Simulation summary

Compound, Space group, Theory, Remark, Energy liberated by reaction with solid Al [eV per Al atom]
rock-salt LaO, Fm-3m, r²SCAN, the crystal is unstable, 1.34